{"compound": "Mn2Fe5Co", "space_group": "I4mm", "method": "MEAM (force field)", "cell volume V (Z = 2) [Å³]": 187.2}
{"compound": "SnSiGe₂", "space_group": "R3m", "method": "DFT-PBEsol", "cell volume V (hexagonal axes) [Å³]": 298.0, "number of formula units Z": 3}
{"compound": "La₄C₂Br₅", "space_group": "Immm", "method": "r2SCAN+rVV10", "cell volume V [Å³]": 598.8, "number of formula units Z": 2}
{"compound": "La3Pb", "space_group": "Pm-3m", "method": "PBE+rVV10L", "cell volume V (4 atoms) [Å³]": 129.2}
{"compound": "A-La₂O₃", "method": "PET-MAD-S 1.6 (machine-learned potential)", "cell volume V [Å³]": 81.49, "number of atoms in the cell": 5}
{"compound": "MgSn₂Zn₃O₆", "space_group": "P4mm", "method": "r2SCAN+rVV10", "cell volume V [Å³]": 180.7, "number of atoms in the cell": 12}
{"compound": "Ba₃Ge₂Te₆", "space_group": "I4/mmm", "method": "r2SCAN+rVV10", "cell volume V (Z = 2) [Å³]": 816.4, "volume per atom [Å³]": 37.11}
{"compound": "wurtz-kesterite Li₂ZnSnSe₄", "method": "revPBE+D3", "cell volume V [Å³]": 377.0, "number of formula units Z": 2}
{"compound": "rock-salt NiH", "method": "BLYP", "cell volume V (Z = 4) [Å³]": 54.17, "volume per atom [Å³]": 6.771}
{"compound": "ZrNiCuAl", "space_group": "P-3m1", "method": "PET-OMat-S (machine-learned potential)", "cell volume V [Å³]": 120.6, "number of atoms in the cell": 8}
{"compound": "In2AsSb", "space_group": "P-4m2", "method": "PET-MAD-S 1.6 (machine-learned potential)", "cell volume V [Å³]": 126.3, "number of atoms in the cell": 4}
{"compound": "Pb₆STe₅", "space_group": "P-3m1", "method": "r2SCAN+rVV10+SOC", "cell volume V (Z = 1) [Å³]": 390.1, "volume per atom [Å³]": 32.51}
{"compound": "Cu", "method": "DFT (LDA)", "cell volume V (4 atoms) [Å³]": 44.46}
{"compound": "D022 VAl₃", "method": "MACE-MPA-0 (machine-learned potential)", "cell volume V [Å³]": 113.8, "number of atoms in the cell": 8}
{"compound": "Ag₃Hg₂In₃Te₈", "space_group": "P-4", "method": "DFT-HSE06", "cell volume V (16 atoms) [Å³]": 551.6}
{"compound": "W₄CrMoN₆", "space_group": "P1", "method": "DFT-PBE", "cell volume V [Å³]": 121.1, "number of formula units Z": 1, "volume per atom [Å³]": 10.09}